| crystal | symmetry | method | volume of the conventional unit cell (Z = 1) [Å³] |
|---|---|---|---|
| Co₆MoTa | P4/mmm, tetragonal | WC | 91.21 |